ScCuAs2 (P4/nmm, #129) was studied in r2SCAN+rVV10, for the best-conducting or the mean polarisation, where its Epl of the lowest plasmon mode (best-conducting or average polarization) equals 18.13 eV.